Computed values

r2SCAN+rVV10 gives Sr₄Bi₂S (Cmce) an effective mass of electrons of 0.15 m0.

rVV10 gives C₁₀H₈N₂ (P2₁/c) (+3% axial strain along [001] at fixed cross-section) an effective mass of electrons of 4.27 m0.

rVV10 predicts that C₃H₅N₃O₈ (Cmc2₁) (ε_biax = -1% in the (001) plane) (remark: doubtful) has an effective mass of electrons of 6.40 m0.

r²SCAN predicts that BaScSe₂F (P4/mmm) has an effective mass of electrons of 0.39 m0.

r2SCAN+U gives BaFe(BO₃)₂ (P1̄) an effective mass of electrons of 6.40 m0.

r²SCAN predicts that Cs₂LiRh₃F₁₂ (R3̄m) has an effective mass of electrons of 6.70 m0.

r²SCAN gives Bi₂CuVO₇ (P1̄) an effective mass of electrons of 2.10 m0.

HSE gives Ti₂SnPtS₈ (P3m1) an effective mass of electrons of 0.86 m0.